First-principles data

Calculations on ZrFe$_2$Ga intermetallic (space group Fm$\bar{3}$m) with MACE-MPA-0 (machine-learned potential) yield a conventional cell volume (16 atoms) of 228.8 Å³ and a volume per atom of 14.30 Å³.
With MACE-MPA-0 (machine-learned potential), we obtain for Mg$_4$HfSiO$_8$ (space group C2/m) a cell volume of 308.8 Å³, a number of formula units Z of 2 and a volume per atom of 11.03 Å³.
With PET-OMAD-S (machine-learned potential), we obtain for NaSrTeI (space group R3m) a unit cell volume (hexagonal axes, Z = 3) of 427.7 Å³.
Calculations on Co$_2$HTeO$_6$ (space group P2$_1$) with r²SCAN yield a unit cell volume of 195.8 Å³ and a number of atoms in the cell of 20.
With LDA, we obtain for ScTiAg$_4$Al$_2$ intermetallic (space group P4/mmm) a cell volume V (8 atoms) of 129.6 Å³ and a volume per atom of 16.20 Å³.
Calculations on TaZrMo$_2$P$_4$ (tantalum zirconium molybdenum phosphide) (space group Pmm2) with PET-OMAD-S (machine-learned potential) yield a conventional cell volume (Z = 1) of 122.9 Å³.
Calculations on Hf$_2$CSi (space group R$\bar{3}$m) with PBE yield a unit cell volume (hexagonal axes, 12 atoms) of 187.5 Å³.
With vdW-DF, we obtain for Y$_2$NbVSe$_8$ (yttrium niobium vanadium selenide) (space group I$\bar{4}$) a unit cell volume of 667.1 Å³ and a number of formula units Z of 2.
Calculations on Sn7Ge3O20 (space group Cmmm) with r²SCAN yield a volume of the conventional unit cell of 678.0 Å³ and a number of formula units Z of 2.
With PET-OMat-S+D3(BJ) (machine-learned potential), we obtain for RbAlS$_2$ (rubidium aluminum sulfide) (space group C2/c) a unit cell volume (16 atoms) of 439.8 Å³.
With r2SCAN+rVV10, we obtain for TaVS2 (space group P63/mmc) a unit cell volume of 119.0 Å³ and a number of atoms in the cell of 8.
Calculations on Ca5MnP4 (space group Cm) with r²SCAN yield a unit-cell volume (Z = 2) of 484.4 Å³.
With MEAM (force field), we obtain for Mn5Ni (space group Amm2) a volume of the unit cell of 146.8 Å³ and a number of atoms in the cell of 12.
With PBE, we obtain for KCO$_2$ (space group Pbam) a unit-cell volume of 240.0 Å³ and a number of formula units Z of 4.
With GAM, we obtain for Ti$_6$SiGe$_5$ (space group C2) a unit-cell volume (Z = 2) of 366.2 Å³.
Calculations on W$_2$Ta intermetallic (space group Cmmm) with r²SCAN yield a conventional cell volume (12 atoms) of 197.6 Å³.
Calculations on Y2Cl2I3Br (space group P1) with PET-OMat-S+D3(BJ) (machine-learned potential) yield a unit-cell volume of 302.9 Å³, a number of formula units Z of 1 and a volume per atom of 37.87 Å³.
With PBEsol+D3, we obtain for RbLiSO (space group P3m1) a unit cell volume (8 atoms) of 173.0 Å³.
Calculations on HgP$_2$ (mercury phosphide) (space group Pna2$_1$) with PET-OMat-S (machine-learned potential) yield a cell volume of 286.4 Å³ and a number of formula units Z of 4.
Calculations on ZrSi5Ge5C (space group Cm) with revPBE yield a unit cell volume (Z = 2) of 504.2 Å³ and a volume per atom of 21.01 Å³.
With optB88-vdW, we obtain for Ba$_2$LaTaO$_6$ (barium lanthanum tantalum oxide) (space group C2/m) a unit cell volume (Z = 2) of 328.6 Å³.
Calculations on ZrCu$_3$NiGa intermetallic (space group R3m) with r²SCAN yield a cell volume V (hexagonal axes, Z = 3) of 241.6 Å³ and a volume per atom of 13.42 Å³.
With PET-MAD-S 1.6 (machine-learned potential), we obtain for KAcCl4 (space group Fd-3m) a conventional cell volume of 2985 Å³ and a number of formula units Z of 16.
With r2SCAN+rVV10, we obtain for PbCu$_2$S$_2$ (lead copper sulfide) (space group P$\bar{3}$m1) a cell volume V (5 atoms) of 92.20 Å³ and a volume per atom of 18.44 Å³.